We ran DFT-r2SCAN on LaPtAl3 in Pnma and found that its average volume of lanthanum atoms by Bader partitioning is 23.5 Å³, its average volume of platinum atoms by Bader partitioning is 37.0 Å³ and its average volume of aluminum atoms by Bader partitioning is 13.5 Å³.
We ran DFT-r2SCAN on NbCuGa in P2_1/m and found that its average volume of niobium atoms by Bader partitioning is 16.3 Å³, its average volume of copper atoms by Bader partitioning is 13.0 Å³ and its average volume of gallium atoms by Bader partitioning is 15.4 Å³.
We ran DFT-r2SCAN on LaRhAg in Cmcm and found that its average volume of lanthanum atoms by Bader partitioning is 21.2 Å³, its average volume of rhodium atoms by Bader partitioning is 21.7 Å³ and its average volume of silver atoms by Bader partitioning is 24.1 Å³.
We ran r2SCAN+rVV10 on Ag8GeTe6 in P1 and found that its average volume of silver atoms by Bader partitioning is 20.9 Å³, its average volume of germanium atoms by Bader partitioning is 18.9 Å³ and its average volume of tellurium atoms by Bader partitioning is 32.9 Å³.
We ran DFT-r2SCAN on Mg2Zr2GaAl in P-6m2 and found that its average volume of magnesium atoms by Bader partitioning is 6.2 Å³, its average volume of zirconium atoms by Bader partitioning is 20.2 Å³, its average volume of gallium atoms by Bader partitioning is 31.9 Å³ and its average volume of aluminum atoms by Bader partitioning is 32.2 Å³.
We ran DFT-r2SCAN on CaGa2O4 in Pna21 and found that its average volume of calcium atoms by Bader partitioning is 12.3 Å³, its average volume of gallium atoms by Bader partitioning is 8.7 Å³ and its average volume of oxygen atoms by Bader partitioning is 15.3 Å³.
We ran DFT-r2SCAN on NbMnNiPt in Pmmm and found that its average volume of niobium atoms by Bader partitioning is 13.1 Å³, its average volume of manganese atoms by Bader partitioning is 11.1 Å³, its average volume of nickel atoms by Bader partitioning is 12.3 Å³ and its average volume of platinum atoms by Bader partitioning is 19.4 Å³.
When YbGa4 in I4/mmm is calculated with DFT-r2SCAN, the average volume of ytterbium atoms by Bader partitioning is 17.9 Å³ and the average volume of gallium atoms by Bader partitioning is 19.7 Å³.